Computed values

Crystal  Space group  Functional  Remark  Net moment per formula unit [μB]
BrH₂Li₂N  Cmm2  HSE06+D3  -  0.00
CSb₃Zr₅  P6₃/mcm  DFT-r2SCAN  -  0.00
AlB2-type GdSi₂  -  DFT-r2SCAN  -  0.00
tetragonal GaMn₂Ni  I4̄m2  r2SCAN+rVV10  -  0.8
ClS₂SbSr  Pnma  DFT-r2SCAN  -  0.00
Fe₂PdPtTe₈  C2/m  DFT-r2SCAN  another spin order may be lower  2.29
hollandite-type KMn₄O₈  -  DFT-PBEsol  -  0.00
Cu₂S₃SeSiZn  Pc  r2SCAN+rVV10  -  0.00
Ruddlesden–Popper O₇Ru₂Sr₃  I4/mmm  DFT-r2SCAN  -  4.06
CoGaRhTi  F4̄3m  DFT (LDA)  not the ground state  0.52
Mg2VO4  C2/m  HSE12  another spin order may be lower  1.00
Ca₂GeIr₂  Immm  DFT-r2SCAN  -  0.00
GaLaOSe₂  Pca2₁  r2SCAN+rVV10  -  0.00
N₃Ta₂  Immm  DFT-r2SCAN  -  0.00
Cd₂MgTe₃  Cc  r2SCAN+rVV10  -  0.00
F₃NbO  Cmcm  r2SCAN+rVV10  -  0.00
In2Ti2O7  C2/m  DFT-r2SCAN  -  0.00
BrClO₂Y₂  R3m  DFT-r2SCAN  -  0.00
Na₂O₁₂RhScSi₄  P2/c  DFT-r2SCAN  -  0.00
FeO₃Y  Imma  BEEF-vdW  another spin order may be lower  3.77
O₁₁Ti₈  P1  r2SCAN+U  -  2.00
BiBr₄Cu  I4₁/a  DFT-r2SCAN  -  0.00
AlSi4C4N  Pmn21  DFT-r2SCAN  -  0.00
Cu₂GeSe₃  Cc  DFT-r2SCAN  -  0.00